[r2SCAN+rVV10] AgRu2P3 [No. 62]: density = 7.47 g/cm³, energy above competing phases = 252 meV/atom, cohesive energy = 4.84 eV/atom, states at Fermi level = 0.23 per eV per atom
[r2SCAN with spin–orbit coupling] beta-RuP4 [P-1], holes (remark: The undoped crystal's own electrons and holes change the coefficient by 10 μV/K or more up to 10¹⁸ per cm³ at 900 K, and the second set's often at heavier doping and lower temperature too. Those values hang on the gap, and on giving electrons and holes the same relaxation time. r2SCAN usually makes a gap too narrow. HSE06 gives these bands a gap of 1.92 eV): Seebeck coefficient at 300 K (doping 1e+18 per cm³) = 600 μV/K, Seebeck coefficient at 300 K (doping 1e+19 per cm³) = 403 μV/K, Seebeck coefficient at 300 K (doping 1e+20 per cm³) = 220 μV/K, Seebeck coefficient at 300 K (doping 1e+21 per cm³) = 74 μV/K
[DFT-r2SCAN] ordered BeSn0.5Si0.5As2 [No. 82]: electron density of states mass = 0.34 m_e, effective density of conduction states at 300 K = 4.9e+18 per cm³, distance to the next conduction band = 0.33 eV, hole mass = 0.30 m_e, hole density of states mass = 0.75 m_e, effective density of valence states at 300 K = 1.6e+19 per cm³
[HSE06 with spin–orbit coupling] HgO [P3221], holes: Seebeck coefficient at 600 K (doping 1e+18 per cm³) = 778 μV/K, Seebeck coefficient at 600 K (doping 1e+19 per cm³) = 580 μV/K, Seebeck coefficient at 600 K (doping 1e+20 per cm³) = 383 μV/K, Seebeck coefficient at 600 K (doping 1e+21 per cm³) = 194 μV/K
[DFT-r2SCAN] AgLuBa2O4 [No. 123], with the lattice vectors of Ba2ScAgO4: lowest optical phonon at the zone centre (negative if imaginary) = 55.66 cm⁻¹
[B3LYP] CdLi2SiTe4 [No. 121], -0.75% axial strain in the [001] direction: theoretical smallest direct gap = 2.427 eV
[DFT-PBEsol] V2TiSiC4 [P3m1], +0.75% uniaxial strain along [0001]: lowest optical phonon at the zone centre (negative if imaginary) = 92.74 cm⁻¹
[DFT-r2SCAN] Fe4VHf5 [No. 123]: field gradient Vzz (V) = 3.84 ×10²¹ V/m², field gradient's asymmetry (V) = 0.00, quadrupole coupling size (V) = 4.83 MHz, highest NQR line (V) = 1.03 MHz
[r2SCAN+rVV10 with HSE06 band edges] BaS3(100) (P-421m)/Rb2TeCl6(111) (Fm-3m): valence offset (film less substrate) = 1.65 eV, conduction offset (film less substrate) = 1.03 eV
[TASK] ScSbO4 [Cmmm]: hole mass (harmonic mean over directions) = 1.829 m_e
[r2SCAN+U] BaCo(PO4)2 [C2/m]: mean spins with what they induce (Co) = 1 μB
[DFT-r2SCAN] Ba3Sr [Cmcm]: bulk modulus = 9 GPa
[DFT-r2SCAN] IrY4 [No. 87]: nearest neighbours (Y–Ir) = 2.95 Å
[DFT-r2SCAN] SrPF [Cmcm]: permittivity at 633 nm (ε1) = 0.02, permittivity at 633 nm (ε2) = 0.42
[DFT-r2SCAN] Cu3O2F2 [No. 14]: hole mass (along b) = 2.5 m_e, hole mass (at 15° from the normal to the bc plane) = 2.7 m_e, hole mass (at 15° from c) = 9.4 m_e
[DFT-r2SCAN] TiGe2 [Cmcm], (001) surface, ending in half a plane of TiGe2 over TiGe2: tensile surface stress averaged over directions = 2.4 N/m
[DFT (LDA)] paramontroseite VO2 [Pnma], +1% biaxial strain in the (001) plane: density of states within about 0.4 eV of the Fermi level = 0.563 states/eV per atom, spin polarisation near the Fermi level = 86.61 %, largest spin moment on one atom = 1.127 μB
[r2SCAN+U] NbTi8NiBa10O30 [No. 139]: electrons per atom (filled shells, Nb 4d) = 2.7, band centre from the Fermi level (filled shells, Nb 4d) = -3.49 eV, electrons per atom (filled shells, O 2p) = 5.1, band centre from the Fermi level (filled shells, O 2p) = -2.00 eV
[DFT-HSE06] A-type La2O3, Hf replacing La next to Hf replacing La: transition level above valence band (+2/0) = 4.61 eV, transition level below conduction band (+2/0) = 0.70 eV
[r2SCAN with spin–orbit coupling] zircon-type YAsO4 [I41/amd], electrons: Seebeck coefficient at 600 K (doping 1e+18 per cm³) = -492 μV/K, Seebeck coefficient at 600 K (doping 1e+19 per cm³) = -296 μV/K, Seebeck coefficient at 600 K (doping 1e+20 per cm³) = -123 μV/K
[r2SCAN+rVV10 with HSE06 band edges] NiAs-type MgTe [P63/mmc], Sc on Mg's site, in the growth that favours it most: formation energy with Fermi level at valence band top (charge +1) = -1.35 eV, formation energy with Fermi level at valence band top (charge 0) = 0.15 eV
[AM05] Bi2S2Te [I4/mmm] (remark: doubtful: it includes the strain energy of another functional's geometry): formation energy = -0.10 eV per atom
[r2SCAN+rVV10] HfU2Tl2Te6 [No. 12]: electrons per atom (filled shells, Hf 5d) = 2.7, electrons per atom (filled shells, Te 5s) = 1.7, band centre from the Fermi level (filled shells, Te 5s) = -11.49 eV, electrons per atom (filled shells, Te 5p) = 4.4, band centre from the Fermi level (filled shells, Te 5p) = -3.03 eV
[r2SCAN+rVV10 with HSE06 band edges] PrCd(100) (Pm-3m)/NaCl(100) (Fm-3m) Schottky contact (remark: this method failed a lab check: a barrier's change between two metals on one substrate; 4f levels left out): electron barrier = 0.720 eV, hole barrier = 5.97 eV
[DFT-r2SCAN] TaPd5Al2 [I4/mmm]: bulk modulus = 197 GPa
[DFT-HSE06] Ba3V2O8 [R-3m]: electronic permittivity = 3.53, refractive index = 1.88, birefringence = 0.015, reflectance below the gap = 0.093, electronic polarisability = 22.6 Å³ per formula unit
[r2SCAN+rVV10] PuTeCl [P21/m]: distance to the next valence band of its spin = 0.08 eV
[DFT-HSE06] BaCa2O3 [Immm]: density = 4.351 g/cm³, mean distance to the nearest neighbour = 2.382 Å, lattice constant a = 3.646 Å, lattice constant b = 4.653 Å, lattice constant c = 11.95 Å, mean distance from the Ca site to its 5 nearest neighbours = 2.305 Å
[r2SCAN+U] UNa2Br6 [No. 164]: rms displacement along one axis at 298 K (Na) = 0.198 Å, rms displacement along one axis at 298 K (U) = 0.137 Å, rms displacement along one axis at 298 K (Br) = 0.185 Å
[r2SCAN with spin–orbit coupling] Sc2Zr8O19 [P-4m2], holes (remark: The holes are so heavy that they may hop rather than move in bands, which the calculation assumes): Seebeck coefficient at 900 K (doping 1e+18 per cm³) = 794 μV/K, Seebeck coefficient at 900 K (doping 1e+19 per cm³) = 596 μV/K, Seebeck coefficient at 900 K (doping 1e+20 per cm³) = 398 μV/K, Seebeck coefficient at 900 K (doping 1e+21 per cm³) = 199 μV/K
[r2SCAN with spin–orbit coupling] Li2SiF6 [No. 150], electron carriers: highest power factor over relaxation time (300 K) = 3.4 ×10¹⁰ W/(m K² s), highest power factor over relaxation time (600 K) = 9.8 ×10¹⁰ W/(m K² s), highest power factor over relaxation time (900 K) = 19 ×10¹⁰ W/(m K² s)
[DFT-r2SCAN] SnGaY2 [No. 11]: mean interband ε2 from 800 to 2500 nm = 18